With r2SCAN, we obtain for Lu4Al2O9 in P21/c a total spin moment of 0.00 μB per formula unit. Calculations on CuF6K2Mn in Fm-3m, no. 225 with LAK (remark: another spin order may be lower) yield a total spin moment of 4.0 μB per formula unit. With rMS-RPBEl, we obtain for C2LiO6V in R-3, no. 148 (remark: another spin order may be lower) a total spin moment of 2.0 μB per formula unit. Calculations on FeLa2Mn3Si4 in P-4m2, no. 115 with r2SCAN yield a total spin moment of 2.7 μB per formula unit. Calculations on BaAu2SiSe4 in C2221 with r2SCAN+rVV10 yield a total spin moment of 0.00 μB per formula unit. With r2SCAN+rVV10, we obtain for Cs4H4Pt in I4/mmm, no. 139 a total spin moment of 0.00 μB per formula unit. Calculations on Li2SiTe4Zn in I-42m, no. 121 with r2SCAN+rVV10 yield a total spin moment of 0.00 μB per formula unit. Calculations on Cu16MnO24Sr7 in P1, no. 1 with r2SCAN+U (remark: the magnetic order is undecided) yield a total spin moment of 5.00 μB per formula unit. With r2SCAN+D4, we obtain for IrTe6Br3 in R-3c a total spin moment of 0.00 μB per formula unit. Calculations on CrO3Sb in P4mm, no. 99 with LDA yield a total spin moment of 0.00 μB per formula unit. With PBEsol+U, we obtain for CrGaO8V2 in C2/m, no. 12 (remark: another spin order may be lower) a total spin moment of 3.0 μB per formula unit. Calculations on F2O5Sc2U in P4/mmm, no. 123 with r2SCAN yield a total spin moment of 0.00 μB per formula unit.